When LiCr2TiSe6 in P-3m1 is calculated with r²SCAN+rVV10, the formation energy is -1.0 eV per atom.

When Gd₂V₂O₇ in No. 2 is calculated with r²SCAN+U, the formation energy is -3.1 eV per atom.

We ran GGA-PBEsol on BaZnBiSb in No. 139 and found that its formation energy is -0.6 eV per atom.

We ran HSE on Nb2Co2GaAs in I-42d and found that its formation energy is -0.4 eV per atom.

We ran r²SCAN on Y₂CuTe₄ in No. 227 and found that its formation energy is -1.2 eV per atom.

When MnRhPtAu in No. 47 is calculated with AM05 (remark: doubtful: it includes the strain energy of another functional's geometry), the formation energy is -0.1 eV per atom.

We ran r²SCAN+rVV10 on GeTe in No. 166 and found that its formation energy is -0.1 eV per atom. Measurements on GeTe (R3m) find a formation enthalpy of -7.8 kcal/mol (298 K).

We ran r²SCAN+U+rVV10 on TlAgFe₂I₈ in No. 12 and found that its formation energy is -0.3 eV per atom.

When InTe2 in Cmcm is calculated with LDA (remark: doubtful: it includes the strain energy of another functional's geometry), the formation energy is -0.2 eV per atom.

We ran r²SCAN+rVV10 on HfAs2S2 in R-3m and found that its formation energy is -1.1 eV per atom.

We ran RPA@r²SCAN on TaNi₅ in No. 189 and found that its formation energy is -0.2 eV per atom.

We ran r²SCAN on Zr₅Mo in No. 12 and found that its formation energy is 0.0 eV per atom.

When CoNiPd₂ in No. 123 is calculated with r²SCAN, the formation energy is 0.0 eV per atom.

We ran r²SCAN on Ta₃SnB in No. 63 and found that its formation energy is -0.3 eV per atom.

When YMgB5O10 in P21/c is calculated with r²SCAN, the formation energy is -2.9 eV per atom.

When Sn₂P₂Se₆ in No. 14 is calculated with HSE06+D3, the formation energy is -0.3 eV per atom.